Calculated properties

AgBa₂Si₃ in Fddd by r²SCAN+SOC (remark: The undoped crystal's own electrons and holes change the coefficient by 10 μV/K or more up to 10¹⁹ per cm³ at 300 K, up to 10²⁰ at 600 K and up to 10²¹ at 900 K, and the second set's often at heavier doping and lower temperature too. Those values, of which some even have their sign reversed, hang on the gap, and on giving electrons and holes the same relaxation time. r2SCAN usually makes a gap too narrow) → S (undoped, 300 K) -2 μV K⁻¹, S (undoped, 600 K) -52 μV K⁻¹, S (undoped, 900 K) -70 μV K⁻¹
BaNi2P4 in Immm by r²SCAN+SOC (remark: The undoped crystal's own electrons and holes change the coefficient by 10 μV/K or more up to 10²¹ per cm³ at 300 K, up to 10²¹ at 600 K and up to 10²¹ at 900 K, and the second set's often at heavier doping and lower temperature too. Those values hang on the overlap, and on giving electrons and holes the same relaxation time. r2SCAN can close a real gap. HSE06 gives these bands no gap) → intrinsic Scc(300 K) 10 μV K⁻¹, intrinsic Scc(600 K) 20 μV K⁻¹, intrinsic Scc(900 K) 27 μV K⁻¹
Nb₃PbS₆ in P6₃/mcm by r²SCAN+SOC (remark: The undoped crystal's own electrons and holes change the coefficient by 10 μV/K or more up to 10²¹ per cm³ at 300 K, up to 10²¹ at 600 K and up to 10²¹ at 900 K, and the second set's often at heavier doping and lower temperature too. Those values hang on the overlap, and on giving electrons and holes the same relaxation time. r2SCAN can close a real gap. HSE06 gives these bands no gap) → S (undoped, 300 K) 15 μV K⁻¹, S (undoped, 600 K) 29 μV K⁻¹, S (undoped, 900 K) 41 μV K⁻¹
GaCo₄CuS₈ in F4̄3m by HSE06+SOC → S (undoped, 900 K) -329 μV K⁻¹
CdAg₂SiTeSe₃ in Cm by r²SCAN+SOC (remark: The undoped crystal's own electrons and holes change the coefficient by 10 μV/K or more up to 10¹⁸ per cm³ at 600 K and up to 10¹⁹ at 900 K, and the second set's often at heavier doping and lower temperature too. Those values, of which some even have their sign reversed, hang on the gap, and on giving electrons and holes the same relaxation time. r2SCAN usually makes a gap too narrow. HSE06 gives these bands a gap of 1.20 eV) → thermopower S (undoped, best-conducting direction, 600 K) -196 μV K⁻¹, thermopower S (undoped, best-conducting direction, 900 K) -120 μV K⁻¹, S (undoped, second-best conducting axis, 600 K) -519 μV K⁻¹, S (undoped, second-best conducting axis, 900 K) -350 μV K⁻¹, thermoelectric power of the undoped crystal along its least conducting principal axis at 600 K -519 μV K⁻¹, thermoelectric power of the undoped crystal along its least conducting principal axis at 900 K -355 μV K⁻¹
2H-WS₂ by HSE06+SOC → a-axis Seebeck coefficient αa (undoped, T = 900 K) -141 μV K⁻¹
Sn₃As₂Te₂S₄ in R3̄m by r²SCAN+SOC (remark: The undoped crystal's own electrons and holes change the coefficient by 10 μV/K or more up to 10¹⁸ per cm³ at 300 K, up to 10¹⁹ at 600 K and up to 10²⁰ at 900 K, and the second set's often at heavier doping and lower temperature too. Those values hang on the gap, and on giving electrons and holes the same relaxation time. r2SCAN usually makes a gap too narrow. HSE06 gives these bands a gap of 0.18 eV) → a-axis Seebeck coefficient αa (undoped, T = 300 K) 159 μV K⁻¹, a-axis Seebeck coefficient αa (undoped, T = 600 K) 81 μV K⁻¹, a-axis Seebeck coefficient αa (undoped, T = 900 K) 46 μV K⁻¹
NbCu₃Te₃Se in R3m by HSE06+SOC → a-axis Seebeck coefficient αa (undoped, T = 900 K) 361 μV K⁻¹, intrinsic Scc(900 K) 261 μV K⁻¹
Ir₂SrGe₂ in I4/mmm by HSE06+SOC → S (undoped, 300 K) -1 μV K⁻¹, S (undoped, 600 K) -1 μV K⁻¹, S (undoped, 900 K) -2 μV K⁻¹
SnIn₂ZnP₄ in I4̄2m by r²SCAN+SOC → S (undoped, 600 K) -554 μV K⁻¹, S (undoped, 900 K) -320 μV K⁻¹
BiAlNi₂Zr₂ in I4̄2d by r²SCAN+SOC (remark: The undoped crystal's own electrons and holes change the coefficient by 10 μV/K or more up to 10¹⁹ per cm³ at 600 K and up to 10²⁰ at 900 K, and the second set's often at heavier doping and lower temperature too. Those values, of which some even have their sign reversed, hang on the gap, and on giving electrons and holes the same relaxation time. HSE06 gives these bands a gap of 0.68 eV) → a-axis Seebeck coefficient αa (undoped, T = 600 K) -368 μV K⁻¹, a-axis Seebeck coefficient αa (undoped, T = 900 K) -300 μV K⁻¹, intrinsic Scc(600 K) -450 μV K⁻¹, intrinsic Scc(900 K) -346 μV K⁻¹
Ag₂SrS₂ in P3̄m1 by r²SCAN+SOC → a-axis Seebeck coefficient αa (undoped, T = 900 K) -462 μV K⁻¹, intrinsic Scc(900 K) -473 μV K⁻¹
AgIn2SbTe2 in Cmc21 by r²SCAN+SOC (remark: The undoped crystal's own electrons and holes change the coefficient by 10 μV/K or more up to 10¹⁸ per cm³ at 300 K, up to 10¹⁹ at 600 K and up to 10²⁰ at 900 K, and the second set's often at heavier doping and lower temperature too. Those values, of which some even have their sign reversed, hang on the gap, and on giving electrons and holes the same relaxation time. r2SCAN usually makes a gap too narrow. HSE06 gives these bands a gap of 0.35 eV) → S (undoped, 300 K) -166 μV K⁻¹, S (undoped, 600 K) -113 μV K⁻¹, S (undoped, 900 K) -110 μV K⁻¹
AgBSe₂ in P1̄ by HSE06+SOC → thermopower S (undoped, best-conducting direction, 900 K) -599 μV K⁻¹, S (undoped, second-best conducting axis, 900 K) 249 μV K⁻¹, thermoelectric power of the undoped crystal along its least conducting principal axis at 900 K -168 μV K⁻¹
BiLa₃O₃ in C2/m by r²SCAN+SOC (remark: The undoped crystal's own electrons and holes change the coefficient by 10 μV/K or more up to 10¹⁸ per cm³ at 600 K and up to 10¹⁹ at 900 K, and the second set's often at heavier doping and lower temperature too. Those values hang on the gap, and on giving electrons and holes the same relaxation time. r2SCAN usually makes a gap too narrow. HSE06 gives these bands a gap of 0.89 eV) → S (undoped, 600 K) 477 μV K⁻¹, S (undoped, 900 K) 372 μV K⁻¹
PtPd₃S₄ in P4₂/m by r²SCAN+SOC (remark: The undoped crystal's own electrons and holes change the coefficient by 10 μV/K or more up to 10¹⁹ per cm³ at 300 K, up to 10²⁰ at 600 K and up to 10²⁰ at 900 K, and the second set's often at heavier doping and lower temperature too. Those values, of which some even have their sign reversed, hang on the gap, and on giving electrons and holes the same relaxation time. r2SCAN usually makes a gap too narrow. HSE06 gives these bands a gap of 0.76 eV) → S (undoped, 300 K) 9 μV K⁻¹, S (undoped, 600 K) -14 μV K⁻¹, S (undoped, 900 K) -45 μV K⁻¹
tetragonal AuCsBr₃ perovskite in I4/mmm by HSE06+SOC → S (undoped, 600 K) 1 μV K⁻¹, S (undoped, 900 K) 3 μV K⁻¹
SnGaCuSe₄ in I4̄ by r²SCAN+SOC (remark: The undoped crystal's own electrons and holes change the coefficient by 10 μV/K or more up to 10¹⁹ per cm³ at 900 K, and the second set's often at heavier doping and lower temperature too. Those values hang on the gap, and on giving electrons and holes the same relaxation time. r2SCAN usually makes a gap too narrow. HSE06 gives these bands a gap of 1.31 eV) → S (undoped, 600 K) -411 μV K⁻¹, S (undoped, 900 K) -262 μV K⁻¹
GaCd₂CuS₄ in Cm by r²SCAN+SOC (remark: The undoped crystal's own electrons and holes change the coefficient by 10 μV/K or more up to 10¹⁸ per cm³ at 300 K, up to 10¹⁹ at 600 K and up to 10²⁰ at 900 K, and the second set's often at heavier doping and lower temperature too. Those values, of which some even have their sign reversed, hang on the gap, and on giving electrons and holes the same relaxation time. r2SCAN usually makes a gap too narrow. HSE06 gives these bands a gap of 1.13 eV) → thermopower S (undoped, best-conducting direction, 300 K) -154 μV K⁻¹, thermopower S (undoped, best-conducting direction, 600 K) -78 μV K⁻¹, thermopower S (undoped, best-conducting direction, 900 K) -66 μV K⁻¹, S (undoped, second-best conducting axis, 300 K) -420 μV K⁻¹, S (undoped, second-best conducting axis, 600 K) -242 μV K⁻¹, S (undoped, second-best conducting axis, 900 K) -195 μV K⁻¹
ScB2C2 in Pbam by r²SCAN+SOC (remark: The undoped crystal's own electrons and holes change the coefficient by 10 μV/K or more up to 10²¹ per cm³ at 300 K, up to 10²¹ at 600 K and up to 10²¹ at 900 K, and the second set's often at heavier doping and lower temperature too. Those values, of which some even have their sign reversed, hang on the overlap, and on giving electrons and holes the same relaxation time. r2SCAN can close a real gap) → intrinsic Scc(300 K) -4 μV K⁻¹, intrinsic Scc(600 K) -7 μV K⁻¹, intrinsic Scc(900 K) -10 μV K⁻¹
Cu2ZrTe2Se in C2/m by r²SCAN+SOC (remark: The undoped crystal's own electrons and holes change the coefficient by 10 μV/K or more up to 10¹⁸ per cm³ at 300 K, up to 10¹⁹ at 600 K and up to 10²⁰ at 900 K, and the second set's often at heavier doping and lower temperature too. Those values hang on the gap, and on giving electrons and holes the same relaxation time. r2SCAN usually makes a gap too narrow. HSE06 gives these bands a gap of 0.60 eV) → thermopower S (undoped, best-conducting direction, 300 K) 187 μV K⁻¹, thermopower S (undoped, best-conducting direction, 600 K) 92 μV K⁻¹, thermopower S (undoped, best-conducting direction, 900 K) 58 μV K⁻¹, S (undoped, second-best conducting axis, 300 K) 334 μV K⁻¹, S (undoped, second-best conducting axis, 600 K) 211 μV K⁻¹, S (undoped, second-best conducting axis, 900 K) 159 μV K⁻¹
InBiBa₂S₅ in Cmc2₁ by r²SCAN+SOC → a-axis Seebeck coefficient αa (undoped, T = 900 K) -479 μV K⁻¹, intrinsic Scc(900 K) 818 μV K⁻¹
SnAg₄P₁₀ in R3m by r²SCAN+SOC (remark: The undoped crystal's own electrons and holes change the coefficient by 10 μV/K or more up to 10²⁰ per cm³ at 300 K, up to 10²⁰ at 600 K and up to 10²⁰ at 900 K, and the second set's often at heavier doping and lower temperature too. Those values, of which some even have their sign reversed, hang on the overlap, and on giving electrons and holes the same relaxation time. r2SCAN can close a real gap. HSE06 gives these bands no gap) → a-axis Seebeck coefficient αa (undoped, T = 300 K) 14 μV K⁻¹, a-axis Seebeck coefficient αa (undoped, T = 600 K) 17 μV K⁻¹, a-axis Seebeck coefficient αa (undoped, T = 900 K) 10 μV K⁻¹, intrinsic Scc(300 K) -24 μV K⁻¹, intrinsic Scc(600 K) -47 μV K⁻¹, intrinsic Scc(900 K) -68 μV K⁻¹
ZnSr₂SbP in Cmc2₁ by HSE06+SOC → S (undoped, 300 K) 468 μV K⁻¹, S (undoped, 600 K) 227 μV K⁻¹, S (undoped, 900 K) 149 μV K⁻¹
ZnBa₂Sb₂ in Ibam by HSE06+SOC → a-axis Seebeck coefficient αa (undoped, T = 300 K) 593 μV K⁻¹, a-axis Seebeck coefficient αa (undoped, T = 600 K) 289 μV K⁻¹, a-axis Seebeck coefficient αa (undoped, T = 900 K) 169 μV K⁻¹, thermopower S (undoped, b direction, 300 K) 75 μV K⁻¹, thermopower S (undoped, b direction, 600 K) -63 μV K⁻¹, thermopower S (undoped, b direction, 900 K) -110 μV K⁻¹
AgRbF₃ in I4/mcm by r²SCAN+SOC (remark: The undoped crystal's own electrons and holes change the coefficient by 10 μV/K or more up to 10²¹ per cm³ at 300 K, up to 10²¹ at 600 K and up to 10²¹ at 900 K, and the second set's often at heavier doping and lower temperature too. Those values, of which some even have their sign reversed, hang on the overlap, and on giving electrons and holes the same relaxation time. r2SCAN can close a real gap. HSE06 gives these bands no gap) → a-axis Seebeck coefficient αa (undoped, T = 300 K) -5 μV K⁻¹, a-axis Seebeck coefficient αa (undoped, T = 600 K) -7 μV K⁻¹, a-axis Seebeck coefficient αa (undoped, T = 900 K) -1 μV K⁻¹, intrinsic Scc(300 K) -14 μV K⁻¹, intrinsic Scc(600 K) -11 μV K⁻¹, intrinsic Scc(900 K) -3 μV K⁻¹
MnP-type RhSi by r²SCAN+SOC (remark: The undoped crystal's own electrons and holes change the coefficient by 10 μV/K or more up to 10²¹ per cm³ at 300 K, up to 10²¹ at 600 K and up to 10²¹ at 900 K, and the second set's often at heavier doping and lower temperature too. Those values, of which some even have their sign reversed, hang on the overlap, and on giving electrons and holes the same relaxation time. HSE06 gives these bands no gap) → intrinsic Scc(300 K) 19 μV K⁻¹, intrinsic Scc(600 K) 29 μV K⁻¹, intrinsic Scc(900 K) 33 μV K⁻¹
PtZrGe in Pnma by HSE06+SOC → intrinsic Scc(300 K) -59 μV K⁻¹, intrinsic Scc(600 K) -51 μV K⁻¹, intrinsic Scc(900 K) -46 μV K⁻¹
Ag3AsS3 in R3c by HSE06+SOC → S (undoped, 900 K) -2 μV K⁻¹
MgBi₂S₄ in C2/m by r²SCAN+SOC → thermopower S (undoped, best-conducting direction, 900 K) -473 μV K⁻¹, S (undoped, second-best conducting axis, 900 K) 175 μV K⁻¹, thermoelectric power of the undoped crystal along its least conducting principal axis at 900 K -126 μV K⁻¹
InSeS in P2₁/c by r²SCAN+SOC → thermopower S (undoped, best-conducting direction, 900 K) -476 μV K⁻¹, S (undoped, second-best conducting axis, 900 K) -164 μV K⁻¹, thermoelectric power of the undoped crystal along its least conducting principal axis at 900 K -679 μV K⁻¹
HfMgN₂ in I4₁/amd by r²SCAN+SOC → a-axis Seebeck coefficient αa (undoped, T = 600 K) -540 μV K⁻¹, a-axis Seebeck coefficient αa (undoped, T = 900 K) -383 μV K⁻¹, intrinsic Scc(600 K) 365 μV K⁻¹, intrinsic Scc(900 K) 266 μV K⁻¹